{"compound": "P6_3/mmc Mo2GaC (0001)/I-42d ZnSnP2 (110)", "method": "r2SCAN+rVV10", "remark": "this method failed a lab check: work of separation", "W_sep [J/m^2]": 3.39}
{"compound": "Pm-3m CuAu3 (100)/F-43m TbNiSb (100)", "method": "r2SCAN+rVV10", "remark": "this method failed a lab check: work of separation", "W_sep [J/m^2]": 2.49}
{"compound": "Fd-3m MgCu2(110) on Pbcn MgNb2O6(010)", "method": "r2SCAN+rVV10", "remark": "this method failed a lab check: work of separation", "W_sep [J/m^2]": 1.20}
{"compound": "Im-3m Nb (111)/P-1 Fe3Al2Si3 (001)", "method": "r2SCAN+rVV10", "remark": "this method failed a lab check: work of separation", "W_sep [J/m^2]": 4.71}
{"compound": "F-43m AlP (111)B/P6_3mc ZnS (0001)A, coincidence cell 2", "method": "r2SCAN+rVV10", "W_sep [J/m^2]": 2.77, "closest atomic contact across the interface [Å]": 2.34, "interface dipole barrier [eV]": 0.317}
{"compound": "P6_3mc CdS (11-20)/I4/mmm Ba2HfS4 (001)", "method": "r2SCAN+rVV10", "W_sep [J/m^2]": 0.868, "closest atomic contact across the interface [Å]": 2.64, "interface dipole barrier [eV]": 2.11}
{"compound": "P-6m2 GaSe(0001) on Immm CsS(010)", "method": "r2SCAN+rVV10", "W_sep [J/m^2]": 0.22, "closest atomic contact across the interface [Å]": 3.30, "interface dipole barrier [eV]": 0.64}
{"compound": "R-3m PdCoO2 (0001)/P6_3/mmc Pr (0001)", "method": "r2SCAN+rVV10", "W_sep [J/m^2]": 5.26, "closest atomic contact across the interface [Å]": 2.28, "work function difference (film minus the substrate) [eV]": 4.52}